First-principles data

1. C₂GaHf₄Sb [P-6m2]: r2SCAN states at the Fermi level per eV per atom of its element (Hf 5d) 0.43, states at the Fermi level per eV per atom of its element (Ga 4s) 0.020, states at the Fermi level per eV per atom of its element (Ga 4p) 0.17, states at the Fermi level per eV per atom of its element (C 2p) 0.066, states at the Fermi level per eV per atom of its element (Sb 5s) 0.024, states at the Fermi level per eV per atom of its element (Sb 5p) 0.57
2. Fe₃S₈Ta₂ [Pbam]: r2SCAN magnetisation 0.28 T, spin polarisation at Fermi level -93 %
3. HfO₆SnTi [P4₂nm]: r2SCAN elastic constant (C11) 279 GPa, elastic constant (C12) 189 GPa, elastic constant (C13) 157 GPa, elastic constant (C33) 459 GPa, elastic constant (C44) 107 GPa, elastic constant (C66) 218 GPa
4. As₄CdGa₄Se [R3m], at 300 K: r2SCAN lattice thermal conductivity within one 100 nm grain (a) 8.5 W/(m K), lattice thermal conductivity within one 100 nm grain (b) 8.5 W/(m K), lattice thermal conductivity within one 100 nm grain (c) 2.2 W/(m K)
5. C4H8AsOPS2 [P-1]: r2SCAN+rVV10 energy above hull 98 meV/atom, cohesive energy 4.11 eV/atom, density 2.11 g/cm³
6. GaPtTi [P6₃/mmc]: r2SCAN elastic constant (C11) 321 GPa, elastic constant (C12) 164 GPa, elastic constant (C13) 108 GPa, elastic constant (C33) 198 GPa, elastic constant (C44) 40.6 GPa
7. Ca₃I₈Sn [R-3m]: r2SCAN+rVV10 shifted to the HSE06 gap refractive index at long wavelengths 2.13, electronic permittivity 4.55, refractive index at 589 nm 2.26, birefringence at long wavelengths 0.037, birefringence at 589 nm 0.055, Abbe number 11
8. Ag4TeS [Imma]: r2SCAN permittivity at 633 nm (ε1) 5.8, permittivity at 633 nm (ε2) 8.2
9. Ag₂O₆TeZr [R-3], at 600 K: r2SCAN lattice thermal conductivity 2.2 W/(m K), isotopically pure lattice thermal conductivity 2.2 W/(m K), lattice thermal conductivity in 100 nm grains 2.0 W/(m K), lattice thermal diffusivity 0.69 mm²/s, isochoric heat capacity 3.16 MJ/(m³ K), heat capacity weighted anharmonic linewidth percent of frequency 6.6
10. CuCoBrCl3 [P1]: r2SCAN+U+rVV10 shifted to the HSE06 gap calculated onset above band gap 0.05 eV, onset of direct absorption at 10 per μm 2.35 eV, direct absorption at 589 nm 0.00 per μm, efficiency of an ideal solar cell 0.5 μm thick by direct absorption 17.3 %
11. Nb₂RhV₃ [P6₃/mmc]: r2SCAN unscreened plasma energy of free electrons 3.01 eV, least unscreened plasma energy over polarisations 2.51 eV, lowest plasmon 10.10 eV, sunlight absorbed by an opaque piece 37 %, daylight through a 10 nm film 13 %, width of hyperbolic range 0.00 eV
12. MnRh₂Ti [P4/mmm]: MS0 (remark: not the ground state) net moment 1.2 μB/atom
13. PSb₄Y₅ [I4/mmm]: r2SCAN+rVV10 shear modulus 43.8 GPa, Young's modulus 108 GPa, Poisson ratio 0.24, density 5.66 g/cm³, hydrostatic bulk modulus 68.6 GPa, universal anisotropy index 0.98
14. ClSbTe [P3m1]: r2SCAN+rVV10 field gradient Vzz (Sb) -2.13 ×10²¹ V/m², field gradient's asymmetry (Sb) 0.00, quadrupole coupling size (Sb) 27.9 MHz, highest NQR line (Sb) 8.38 MHz, field gradient Vzz (Te) -6.10 ×10²¹ V/m², field gradient's asymmetry (Te) 0.00
15. YPt9Ga2 [P4/mmm]: r2SCAN volume 16 Å³/atom
16. FeAs₂(101)/PbZrO₃(001): r2SCAN+rVV10 work of separation 1.17 J/m², shortest distance across 1.93 Å, interface dipole 1.39 eV
17. BHf₃Se₃(010) [P2₁/m], 3.6 Å film: r2SCAN (remark: doubtful) work function 4.2 eV
18. Ru₅Ti₆V [Immm]: r2SCAN field gradient Vzz (V) 0.26 ×10²¹ V/m², field gradient's asymmetry (V) 0.38, quadrupole coupling size (V) 0.329 MHz, highest NQR line (V) 0.070 MHz
19. Pa-3 PdSb2(100) on P4/nmm LaOCl(001): r2SCAN+rVV10 (remark: this method failed a lab check: work of separation) work of separation 0.24 J/m²
20. Cu₆Ga₆Sn [Immm]: r2SCAN plasma frequency 6.80 eV, rms Fermi velocity 9.16 ×10⁵ m/s, resistivity times mean free path 10.5 ×10⁻¹⁶ Ω m², lowest plasma frequency 6.65 eV, highest plasma frequency 6.91 eV, resistivity times mean free path along best axis 10.3 ×10⁻¹⁶ Ω m²
21. PSScSe₃ [P-1], Mg on the Sc site, in the growth that favours it most: r2SCAN+rVV10 with HSE06 band edges (remark: further charges may be stable) formation energy with Fermi level in mid gap 0.96 eV
22. Al₂AsSb [I-42d]: HSE06 calculated band gap 1.8 eV
23. Se₂TeY₂ [Immm], Fe on the Y site: r2SCAN+rVV10 with HSE06 band edges unpaired electrons (charge +1) 4, unpaired electrons (charge 0) 5, unpaired electrons (charge -1) 4
24. CaAg2SnS4 [I-42m], neutral Ca interstitial, 32-atom cell, from the pure elements: AM05 (remark: doubtful: it includes the strain energy of another functional's geometry) defect formation energy -1.9 eV
25. La4Ga2N [I4/mmm]: r2SCAN field gradient Vzz (Ga) 1.60 ×10²¹ V/m², field gradient's asymmetry (Ga) 0.00, quadrupole coupling size (Ga) 6.60 MHz, highest NQR line (Ga) 3.30 MHz, field gradient Vzz (N) 3.47 ×10²¹ V/m², field gradient's asymmetry (N) 0.00
26. CuOSeY [P4/nmm], at 5 GPa: PBEsol lowest optical phonon at the zone centre (negative if imaginary) 77.61 cm⁻¹, mean electronic relative permittivity 8.187, long-wavelength refractive index (mean over directions) 2.861, birefringence (extraordinary less ordinary index) -0.225
27. C₂₁H₁₅N₃O [P-1]: HSE06 calculated band gap 3.0 eV
28. AuInPd₄ [C2/m]: r2SCAN states at the Fermi level per eV per atom of its element (Pd 4d) 0.34, states at the Fermi level per eV per atom of its element (Au 5d) 0.12, states at the Fermi level per eV per atom of its element (In 5s) 0.11, states at the Fermi level per eV per atom of its element (In 5p) 0.28
29. β-Si3N4 [P63/m], Hf on Si's site next to P on Si's site: HSE06 net spin moment (charge +1) 0 μB, net spin moment (charge -1) 0 μB, net spin moment (charge -3) 0 μB
30. Li3MnU3S8 [R-3m]: HSE06 calculated band gap 0.6 eV
31. NSnZr₆ [R-3]: r2SCAN reflectance (450 nm) 50 %, reflectance (550 nm) 52 %, reflectance (633 nm) 54 %, reflectance (650 nm) 54 %
32. RuO2 [P42/mnm]: B3LYP (remark: in its own antiferromagnetic order) net moment 0.0 μB/atom